First-principles data

Calculations on a (0 0 1) slab of tetragonal AgZn₂GaS₄ (No. 121) (top layer half a plane of Zn, then 2 S) with r2SCAN meta-GGA yield an outer atoms move out from slab middle (Zn) of -1.14 Å.